HSE06 hybrid DFT run on La3Au3Bi4 in I-43d, interstitial Au finished: transition level above valence band (+1/0) = 0.77 eV, transition level below conduction band (+1/0) = 0.00 eV
r2SCAN meta-GGA run on LiBeAs in No. 129, (001)-oriented surface finished: surface energy = 0.37 J/m²
HSE06 hybrid DFT run on Sc6RuBi2 in P-62m, neutral Ru-on-Bi antisite, 27-atom cell finished: density of states within about 0.4 eV of the Fermi level = 0.639 states/eV per atom
r2SCAN+rVV10 run on La8SnBi3Te4 in No. 166 finished: plasma frequency = 3.49 eV, rms Fermi velocity = 6.50 ×10⁵ m/s, resistivity times mean free path = 26.7 ×10⁻¹⁶ Ω m², lowest plasma frequency = 3.46 eV, highest plasma frequency = 3.55 eV, resistivity times mean free path along best axis = 26.2 ×10⁻¹⁶ Ω m²
r2SCAN+SOC run on ScFeNiSi2 in No. 119 finished: magnetic anisotropy constant = -0.25 MJ/m³, magnetic anisotropy energy = -0.11 meV per magnetic atom
r2SCAN meta-GGA run on CaMo2O7 in No. 4 finished: electron effective mass = 14.00 electron masses
r2SCAN meta-GGA run on film of YGa2 on indium phosphide (110) finished: interface energy = -0.06 J/m²
r2SCAN meta-GGA run on ErAl in Pbcm finished: elastic constant (C44) = 46.7 GPa, elastic constant (C55) = 36.8 GPa, elastic constant (C66) = 57.7 GPa